{"compound": "trigonal barium zincate", "space_group": "P3₁21", "system": "uniaxial strain ∥ [11̄00]: -3%, transverse dimensions constant", "method": "rigid-ion Morse (force field)", "lowest optical phonon at the zone centre (negative if imaginary) [cm⁻¹]": 90.06}
{"compound": "tetragonal NbRuRhAl", "space_group": "I4̄m2", "system": "at the lattice parameters of NbRuNiAl", "method": "DFT (PBEsol)", "lowest optical phonon at the zone centre (negative if imaginary) [cm⁻¹]": 166.6}
{"compound": "D03 Fe₃Ga", "space_group": "Fm3̄m", "method": "DFT (PBEsol)", "lowest optical phonon at the zone centre (negative if imaginary) [cm⁻¹]": 212.1}
{"compound": "Ti2Cr", "space_group": "Cmcm", "system": "+1.2% uniaxial strain along [010]", "method": "DFT (r2SCAN)", "lowest optical phonon at the zone centre (negative if imaginary) [cm⁻¹]": 115.5}
{"compound": "orthorhombic CoPt₃O₆", "space_group": "Cmmm", "system": "pressure: 8 GPa", "method": "hybrid DFT (HSE06)", "remark": "not the ground state", "lowest optical phonon at the zone centre (negative if imaginary) [cm⁻¹]": 119.0}
{"compound": "rhombohedral Sc₄Ir₂Pt", "space_group": "R3̄m", "method": "MACE-MPA-0 (machine-learned potential)", "lowest optical phonon at the zone centre (negative if imaginary) [cm⁻¹]": 81.03}
{"compound": "orthorhombic ordered Zr₁.₅Ti₁.₅Te₂", "space_group": "Amm2", "system": "+2% [100] uniaxial strain", "method": "rVV10", "lowest optical phonon at the zone centre (negative if imaginary) [cm⁻¹]": 57.24}
{"compound": "tetragonal ZrNbCoSi₂", "space_group": "I4̄m2", "method": "SevenNet-l3i5 (machine-learned potential)", "lowest optical phonon at the zone centre (negative if imaginary) [cm⁻¹]": 102.0}